Compound & Space group & Case & Functional & Remark & Result \\
\hline
Pt₉CuIn₂ & P4/mmm & - & r2SCAN meta-GGA & - & resistivity × MFP, worst axis 12.3 ×10⁻¹⁶ Ω m² \\
Mn₃SnC & Pm3̄m & - & r2SCAN meta-GGA & - & average volume per atom 13.7 A^3/atom \\
BaSrZnN2 & I4mm & - & r2SCAN shifted to the HSE06 gap & - & calculated absorption onset relative to the band gap 0.16 eV; direct absorption onset at α = 10 μm⁻¹ 2.49 eV; theoretical maximum power conversion efficiency of a 0.5 μm thick solar cell from direct absorption 25.7 % \\
Ca₃In₂Si₃O₁₂ garnet & - & V_Si, in the growth environment that most promotes this defect & r2SCAN with HSE06 band edges & further charges may be stable & formation energy (charge +3, Fermi level at VBM) 1.78 eV; formation energy (charge +2, Fermi level at VBM) 2.31 eV; formation energy (charge +1, Fermi level at VBM) 4.00 eV; formation energy (charge 0, Fermi level at VBM) 6.31 eV; formation energy (charge -1, Fermi level at VBM) 9.32 eV \\